Calculated properties

Compound & Symmetry & Theory & Volume of the unit cell (hexagonal axes, 30 atoms) [Å³] \\
\hline
LaCo$_2$PaO$_6$ & R$\bar{3}$, #148 & r2SCAN+U & 446.7 \\